DFT results

At the r2SCAN level, Tl2PuO2F4 (space group C2/m) shows an electron mass (along b) of 33 m_e.
According to r2SCAN, monoclinic rubidium thallium silver fluoride (RbTlAgF3) (space group P2_1/m) has an electron mass (at 2° from c) of 0.45 m_e, an electron mass (along b) of 0.90 m_e and an electron mass (at 2° from the normal to the bc plane) of 28 m_e.
At the r2SCAN+rVV10 level, tetragonal barium gold sulfide (BaAu2S2) (space group I4_1/amd) shows an electron mass (in the ab plane) of 0.55 m_e and an electron mass (along c) of 0.29 m_e.
According to r2SCAN+U, NiP2TeO8 (space group P-1) has an electron mass (along [1−10]) of 4.8 m_e.